First-principles data

orthorhombic Cs₂AuBi in Cmcm, #63 by r2SCAN+rVV10 -> unit cell volume 679.0 Å³, number of formula units Z 4
Au by RPBE -> unit cell volume 75.17 Å³, number of atoms in the cell 4, volume per atom 18.79 Å³
triclinic CaNi₂In₂ in P1̄, #2 by GGA-PBEsol -> unit cell volume (Z = 1) 97.99 Å³
CaO by r2SCAN0 -> unit cell volume (Z = 4) 109.2 Å³